DFT results

GeSn₂Te₂Se in C2, #5 / PET-OMat-S (machine-learned potential) / cell volume 722.0 Å³ / number of atoms in the cell 24
TaAsO in C2/m, #12 / MACE-MPA-0 (machine-learned potential) / cell volume 490.9 Å³ / number of formula units Z 8
PtPd2Mg in P4/mmm / DFT (PBEsol) / cell volume 59.63 Å³ / number of atoms in the cell 4 / volume per atom 14.91 Å³
perovskite NaCoF₃ / DFT (PBE) / cell volume 244.2 Å³ / number of atoms in the cell 20